Calculations on rhombohedral AgSn₂Sb (R3̄m) with PET-MAD-S 1.6 (machine-learned potential) yield a unit cell volume (hexagonal axes) of 313.4 Å³, a number of formula units Z of 3 and a volume per atom of 26.12 Å³.